DFT results

crystal, symmetry, functional, remark, result
mercury(II) telluride, "Pnma, no. 62", r2SCAN+D3(BJ), -, cell volume (8 atoms) 266.6 Å³; volume per atom 33.32 Å³
IrRhPt4Al8, "P2/m, no. 10", PET-OMat-S (machine-learned potential), -, volume of the conventional unit cell (14 atoms) 216.2 Å³; volume per atom 15.44 Å³
Ti3PdPt2Si3, "P3m1, no. 156", DFT (PBEsol), -, unit cell volume 152.1 Å³; number of atoms in the cell 9
CoNiGeSi, Pmc21, SevenNet-0 (machine-learned potential), -, volume of the conventional unit cell 101.3 Å³; number of atoms in the cell 8
HfZrTiTe6, "P3m1, no. 156", rev-vdW-DF2, -, unit cell volume 267.2 Å³; number of formula units Z 1; volume per atom 29.69 Å³
AuBSe2, "Ibam, no. 72", r2SCAN+rVV10, -, volume of the conventional unit cell (16 atoms) 321.3 Å³
PbWF6, "P312, no. 149", DFT-LDA, doubtful: it relaxed to a cell whose proportions differ from the given one's by over 8%, cell volume V 124.3 Å³; number of formula units Z 1
Ba3SrCa4Re8O24, "Pm, no. 6", hybrid DFT (HSE06), -, unit cell volume (40 atoms) 710.8 Å³; volume per atom 17.77 Å³
Pb3HfTi2O9, "Cmmm, no. 65", SevenNet-0+D3(BJ) (machine-learned potential), -, unit-cell volume (30 atoms) 388.5 Å³
Sn3Si2, "Imma, no. 74", SevenNet-0 (machine-learned potential), -, volume of the conventional unit cell 585.0 Å³; number of formula units Z 4; volume per atom 29.25 Å³
Ag2PdSnF8, "P-1, no. 2", DFT (PBEsol), -, volume of the conventional unit cell (Z = 1) 183.7 Å³
VW, "R-3m, no. 166", DFT (PBE), -, volume of the conventional unit cell (hexagonal axes) 91.09 Å³; number of atoms in the cell 6
Sm2Ru5Ga9, "I4/mmm, no. 139", DFT (r2SCAN), -, unit-cell volume 512.0 Å³; number of formula units Z 2
omega-molybdenum, -, SCAN, -, unit cell volume (3 atoms) 47.56 Å³
ordered Si0.5Sn0.5, "Pmma, no. 51", DFT-LDA, -, unit cell volume (4 atoms) 104.7 Å³
FeCo2PdNi4, "P-4m2, no. 115", EAM (force field), -, unit cell volume (Z = 1) 92.89 Å³
CaZn, "Pnma, no. 62", r2SCAN+rVV10, -, unit-cell volume 207.6 Å³; number of atoms in the cell 8; volume per atom 25.95 Å³
NbRe2, "I4/mmm, no. 139", rev-vdW-DF2, -, volume of the unit cell 94.98 Å³; number of atoms in the cell 6; volume per atom 15.83 Å³
PtNi4, I4/m, DFT (r2SCAN), -, conventional cell volume (10 atoms) 116.1 Å³; volume per atom 11.61 Å³
BaNdNbVO6, "P-421m, no. 113", DFT (r2SCAN), -, unit cell volume (20 atoms) 256.4 Å³
HfZr2GeO8, "Amm2, no. 38", MACE-MPA-0 (machine-learned potential), -, cell volume V 272.9 Å³; number of atoms in the cell 24; volume per atom 11.37 Å³
Mg4RhCu6P6, "Im-3m, no. 229", DFT (PBEsol), -, unit cell volume (Z = 2) 466.5 Å³
BaCd2P2, P-3m1, DFT (PBE), -, unit cell volume (Z = 1) 130.4 Å³
CaMgSnO4, I4mm, SevenNet-0 (machine-learned potential), -, cell volume V (14 atoms) 189.4 Å³
Ti2TaAlRu4, "P4/mmm, no. 123", DFT (r2SCAN), -, volume of the unit cell 116.3 Å³; number of atoms in the cell 8
MgCdZnS3, Cm, PET-OMAD-S (machine-learned potential), -, volume of the conventional unit cell (12 atoms) 264.5 Å³
Zn2In2O5, "R3m, no. 160", DFT (r2SCAN), -, "cell volume V (hexagonal axes, 27 atoms) 348.0 Å³"
Sr2SnTiO6, "P4/mmm, no. 123", DFT (PBE), -, volume of the unit cell (10 atoms) 132.4 Å³
MgO, P42/mnm, optB88-vdW, -, volume of the unit cell (8 atoms) 99.96 Å³
Ba2ZnMoO6, Fm-3m, MACE-MPA-0 (machine-learned potential), -, conventional cell volume (Z = 4) 557.2 Å³
La2Fe2Ni15, "R-3m, no. 166", DFT (r2SCAN), -, "volume of the conventional unit cell (hexagonal axes, Z = 3) 735.3 Å³"
MnGa2PO8, "Cmmm, no. 65", DFT (r2SCAN), -, cell volume V (Z = 2) 219.4 Å³